Calculated properties

| compound | symmetry | system | method | r²SCAN BTE mode-averaged phonon linewidth normalized by frequency at 300 K with mass substitution on one element [%] | relative coherence contribution to the lattice thermal conductivity at 300 K (BTE, r2SCAN, one element's mass changed) [%] | 4-phonon to total scattering rate ratio τ_4ph⁻¹/τ_tot⁻¹ for heat-carrying modes with one element's mass rescaled (phonon BTE, r2SCAN, 300 K) [%] | phonon mean free path at 50% cumulative lattice thermal conductivity at 300 K (BTE, r2SCAN, one element's mass changed) [nm] |
|---|---|---|---|---|---|---|---|
| Ho5Pt2Te2 | Cmcm, orthorhombic | temperature: 300, mass of: Ho, mass: 16.0 | Boltzmann equation in r2SCAN, with Ho's mass set to 16 | 2.50 | 7.00 | 10.0 | 28.4 |